DFT results

compound  space group  theory  result
Br1 Ca1 O6 Rh1  No. 149  PBEsol  cell volume (Z = 1) 112.3 Å³
Al2 Cu1 La1 Zn1  No. 44  r2SCAN  unit-cell volume (Z = 2) 194.6 Å³